RhLa4LiO8 in Cmmm
functional: r2SCAN shifted to the HSE06 gap
refractive index n (λ → ∞): 2.17
electronic contribution to the dielectric constant: 4.70
refractive index at 589 nm: 2.26
zero-frequency electronic birefringence Δn(0): 0.206
optical birefringence at 589 nm: 0.256
photon energy at which the direct absorption coefficient reaches 1 μm⁻¹: 1.86 eV

Cd2GeO4 in Fddd
functional: r2SCAN shifted to the HSE06 gap
refractive index n (λ → ∞): 1.94
electronic contribution to the dielectric constant: 3.77
refractive index at 589 nm: 2.00
zero-frequency electronic birefringence Δn(0): 0.030
optical birefringence at 589 nm: 0.027
Abbe number Vd: 20

YP5O14 in C2/c
functional: r2SCAN shifted to the HSE06 gap
refractive index n (λ → ∞): 1.59
electronic contribution to the dielectric constant: 2.54
refractive index at 589 nm: 1.61
zero-frequency electronic birefringence Δn(0): 0.027
optical birefringence at 589 nm: 0.029
Abbe number Vd: 80

spinel In2MgSe4
functional: r2SCAN+rVV10 shifted to the HSE06 gap
refractive index n (λ → ∞): 2.63
electronic contribution to the dielectric constant: 6.91
refractive index at 589 nm: 2.91
photon energy at which the direct absorption coefficient reaches 1 μm⁻¹: 2.26 eV
calculated offset of the absorption onset above the band gap: 0.43 eV
photon energy at which the direct absorption coefficient reaches 10 μm⁻¹: 3.21 eV

Sn2Ca2Se5 in Cmc21
functional: r2SCAN+rVV10 shifted to the HSE06 gap
refractive index n (λ → ∞): 2.97
electronic contribution to the dielectric constant: 8.79
refractive index at 589 nm: 3.07
zero-frequency electronic birefringence Δn(0): 0.123
optical birefringence at 589 nm: 0.271
photon energy at which the direct absorption coefficient reaches 1 μm⁻¹: 1.00 eV

AmTiSiO5 in Cc
functional: r2SCAN+U shifted to the HSE06 gap
refractive index n (λ → ∞): 2.61
electronic contribution to the dielectric constant: 6.80
refractive index at 589 nm: 1.76
zero-frequency electronic birefringence Δn(0): 1.008
optical birefringence at 589 nm: 1.079
photon energy at which the direct absorption coefficient reaches 1 μm⁻¹: 1.10 eV

Sr4Se3S in R-3m
functional: r2SCAN+rVV10 shifted to the HSE06 gap
refractive index n (λ → ∞): 2.15
electronic contribution to the dielectric constant: 4.61
refractive index at 589 nm: 2.24
zero-frequency electronic birefringence Δn(0): 0.001
optical birefringence at 589 nm: 0.001
Abbe number Vd: 16

K3LiIrO4 in C2/c
functional: r2SCAN shifted to the HSE06 gap
refractive index n (λ → ∞): 1.89
electronic contribution to the dielectric constant: 3.58
refractive index at 589 nm: 1.98
zero-frequency electronic birefringence Δn(0): 0.185
optical birefringence at 589 nm: 0.249
photon energy at which the direct absorption coefficient reaches 1 μm⁻¹: 2.63 eV

IrCrGaO6 in P42nm
functional: r2SCAN+U shifted to the HSE06 gap
refractive index n (λ → ∞): 3.91
electronic contribution to the dielectric constant: 15.3
refractive index at 589 nm: 1.40
zero-frequency electronic birefringence Δn(0): 0.014
optical birefringence at 589 nm: 0.788
photon energy at which the direct absorption coefficient reaches 1 μm⁻¹: 0.93 eV

BiFe2ScO6 in R3
functional: r2SCAN+U shifted to the HSE06 gap
refractive index n (λ → ∞): 2.37
electronic contribution to the dielectric constant: 5.60
refractive index at 589 nm: 2.49
zero-frequency electronic birefringence Δn(0): 0.072
optical birefringence at 589 nm: 0.089
Abbe number Vd: 13

V2CsP5O16 in Pc
functional: r2SCAN+U shifted to the HSE06 gap
refractive index n (λ → ∞): 1.61
electronic contribution to the dielectric constant: 2.60
refractive index at 589 nm: 1.63
zero-frequency electronic birefringence Δn(0): 0.018
optical birefringence at 589 nm: 0.020
Abbe number Vd: 46

FeLi7O5F in P1
functional: r2SCAN+U shifted to the HSE06 gap
refractive index n (λ → ∞): 1.82
electronic contribution to the dielectric constant: 3.29
refractive index at 589 nm: 2.05
zero-frequency electronic birefringence Δn(0): 0.135
optical birefringence at 589 nm: 0.234
photon energy at which the direct absorption coefficient reaches 1 μm⁻¹: 2.28 eV

C8H4F3NO3 in Pnma
functional: r2SCAN+rVV10 shifted to the HSE06 gap
refractive index n (λ → ∞): 1.76
electronic contribution to the dielectric constant: 3.11
refractive index at 589 nm: 1.83
zero-frequency electronic birefringence Δn(0): 0.446
optical birefringence at 589 nm: 0.527
Abbe number Vd: 14

YI2F in Immm
functional: r2SCAN+rVV10 shifted to the HSE06 gap
refractive index n (λ → ∞): 1.95
electronic contribution to the dielectric constant: 3.82
refractive index at 589 nm: 2.02
zero-frequency electronic birefringence Δn(0): 0.299
optical birefringence at 589 nm: 0.357
Abbe number Vd: 19

AlCaPO in Pmc21
functional: r2SCAN shifted to the HSE06 gap
refractive index n (λ → ∞): 2.23
electronic contribution to the dielectric constant: 4.98
refractive index at 589 nm: 2.36
zero-frequency electronic birefringence Δn(0): 0.122
optical birefringence at 589 nm: 0.158
Abbe number Vd: 13

Ba2Bi2S5 in C2/m
functional: r2SCAN+rVV10 shifted to the HSE06 gap
refractive index n (λ → ∞): 2.91
electronic contribution to the dielectric constant: 8.47
refractive index at 589 nm: 3.69
zero-frequency electronic birefringence Δn(0): 0.249
optical birefringence at 589 nm: 0.951
photon energy at which the direct absorption coefficient reaches 1 μm⁻¹: 2.15 eV

Eu3GdP4O16 in Cm
functional: r2SCAN shifted to the HSE06 gap
refractive index n (λ → ∞): 1.78
electronic contribution to the dielectric constant: 3.17
refractive index at 589 nm: 1.83
zero-frequency electronic birefringence Δn(0): 0.110
optical birefringence at 589 nm: 0.127
Abbe number Vd: 15

Ba2Te3O8 in C2/c
functional: r2SCAN+rVV10 shifted to the HSE06 gap
refractive index n (λ → ∞): 1.73
electronic contribution to the dielectric constant: 2.99
refractive index at 589 nm: 1.76
zero-frequency electronic birefringence Δn(0): 0.089
optical birefringence at 589 nm: 0.100
Abbe number Vd: 30

Cs2MgZnF6 in R-3m
functional: r2SCAN shifted to the HSE06 gap
refractive index n (λ → ∞): 1.52
electronic contribution to the dielectric constant: 2.31
refractive index at 589 nm: 1.53
zero-frequency electronic birefringence Δn(0): 0.002
optical birefringence at 589 nm: 0.002
Abbe number Vd: 95

CeK3Sb2O6 in P-3m1
functional: r2SCAN+U shifted to the HSE06 gap
refractive index n (λ → ∞): 1.80
electronic contribution to the dielectric constant: 3.26
refractive index at 589 nm: 1.84
zero-frequency electronic birefringence Δn(0): 0.064
optical birefringence at 589 nm: 0.076
photon energy at which the direct absorption coefficient reaches 1 μm⁻¹: 5.14 eV

Zr3Ba2O8 in C2/m
functional: r2SCAN shifted to the HSE06 gap
refractive index n (λ → ∞): 1.90
electronic contribution to the dielectric constant: 3.63
refractive index at 589 nm: 1.94
zero-frequency electronic birefringence Δn(0): 0.068
optical birefringence at 589 nm: 0.074
Abbe number Vd: 40

C4H5LiO6 in P21
functional: r2SCAN+rVV10 shifted to the HSE06 gap
refractive index n (λ → ∞): 1.56
electronic contribution to the dielectric constant: 2.43
refractive index at 589 nm: 1.57
zero-frequency electronic birefringence Δn(0): 0.125
optical birefringence at 589 nm: 0.132
Abbe number Vd: 64

Hf7Cu4S16 in R3m
functional: r2SCAN shifted to the HSE06 gap
refractive index n (λ → ∞): 2.94
electronic contribution to the dielectric constant: 8.66
refractive index at 589 nm: 3.42
zero-frequency electronic birefringence Δn(0): 0.026
optical birefringence at 589 nm: 0.034
photon energy at which the direct absorption coefficient reaches 1 μm⁻¹: 1.33 eV

PaLi2F7 in C2/c
functional: r2SCAN shifted to the HSE06 gap
refractive index n (λ → ∞): 1.58
electronic contribution to the dielectric constant: 2.48
refractive index at 589 nm: 1.59
zero-frequency electronic birefringence Δn(0): 0.014
optical birefringence at 589 nm: 0.015
Abbe number Vd: 51